DFT results

## Al3Ga5P3As4Sb (Pm)
PET-OMat-S+D3(BJ) (machine-learned potential) results
unit-cell volume: 360.5 Å³
number of formula units Z: 1

## Ce4PaO10 (I4/mmm)
DFT-r2SCAN results
unit-cell volume: 405.6 Å³
number of formula units Z: 2

## RbIrSe2 (R-3m)
DFT-PBE results
unit cell volume (hexagonal axes): 295.8 Å³
number of formula units Z: 3

## La3AsO6 (Cmc21)
DFT-r2SCAN results
volume of the conventional unit cell (Z = 4): 679.2 Å³

## K2CuMoF6 (P-3m1)
r2SCANh results
conventional cell volume (10 atoms): 157.9 Å³

## Sr2In3N2 (C2/m)
DFT-r2SCAN results
cell volume V: 617.7 Å³
number of formula units Z: 4

## CaPd2SeO6 (Cmmm)
DFT-r2SCAN results
volume of the conventional unit cell: 239.8 Å³
number of atoms in the cell: 20
volume per atom: 11.99 Å³

## CdAl4P4S (R3m)
DFT (LDA) results
unit cell volume (hexagonal axes): 620.7 Å³
number of atoms in the cell: 30
volume per atom: 20.69 Å³

## SnGeSTe (R3m)
PET-OMat-S (machine-learned potential) results
volume of the conventional unit cell (hexagonal axes): 325.8 Å³
number of formula units Z: 3
volume per atom: 27.15 Å³

## HgBeO2 (P42/mmc)
r2SCAN+rVV10 results
cell volume V (8 atoms): 174.2 Å³

## Hf3Co2Li3 (P-62m)
DFT-r2SCAN results
volume of the conventional unit cell: 133.5 Å³
number of formula units Z: 1

## MgNb3 (Fm-3m)
DFT-PBEsol results
unit cell volume (16 atoms): 285.8 Å³

## SbAlNAs (P3m1)
MACE-MPA-0 (machine-learned potential) results
unit cell volume (4 atoms): 81.41 Å³

## LaNiIrO6 (P1)
DFT-r2SCAN results
unit cell volume: 112.0 Å³
number of formula units Z: 1
volume per atom: 12.45 Å³

## ordered Hf0.5Ti0.5Ge (Amm2)
DFT (LDA) results
cell volume (8 atoms): 131.6 Å³

## LiCuFBr (P3m1)
optB88-vdW results
remark: doubtful: it relaxed to a cell whose proportions differ from the given one's by over 8%
volume of the conventional unit cell (Z = 1): 72.22 Å³